Simulation summary

At the r2SCAN with HSE06 band edges level, a calcium self-interstitial in Ca2 O7 V2 (C2/m) shows a transition level above valence band (+2/+1) of 3.55 eV.
According to r2SCAN+rVV10 with HSE06 band edges, a substitutional sulfur impurity at the phosphorus site in As1 In4 P3 (Amm2) (site 4d at 0 0.25 0.62) has a transition level above valence band (+1/0) of 1.09 eV and a transition level below conduction band (+1/0) of 0.01 eV.